At the DFT-HSE06 level, indium substituting for gallium in cubic GaP (remark: shallow levels aren't counted) shows a charge state stable across the entire band gap of 0 e.

According to DFT-HSE06, a defect pair of aluminum substituting for zinc and chlorine substituting for oxygen in wurtzite ZnO (remark: shallow levels aren't counted) has a charge state stable across the entire band gap of 2 e.

At the DFT-HSE06 level, a defect pair of an arsenic substitutional and interstitial oxygen in diamond cubic Si in Fd3̄m, #227 (remark: shallow levels aren't counted) shows a charge state stable across the entire band gap of 1 e.

At the DFT-HSE06 level, a defect pair of a gallium substitutional and interstitial hydrogen in Ge-I (remark: shallow levels aren't counted) shows a charge state stable across the entire band gap of 0 e.

At the DFT-HSE06 level, a defect pair of germanium substituting for gallium and indium substituting for gallium in hexagonal GaN (remark: shallow levels aren't counted) shows a charge state stable across the entire band gap of 1 e.